Calculated properties

GaNiCoTa [F-43m] was studied in DFT (r2SCAN), where its real part ε1 of the complex permittivity for 633 nm light equals 6.1 and its imaginary relative permittivity (2nk) at 633 nm equals 16.

GaCo5Sc6 [Immm] was studied in DFT (r2SCAN), where its plasma energy equals 3.49 eV, its root-mean-square Fermi velocity equals 4.37 ×10⁵ m/s, its interconnect figure of merit ρλ equals 19.8 ×10⁻¹⁶ Ω m², its lowest plasma frequency ωp equals 2.63 eV, its ωp,max equals 3.93 eV and its resistivity scaling figure of merit ρλ for the best axis equals 15.7 ×10⁻¹⁶ Ω m².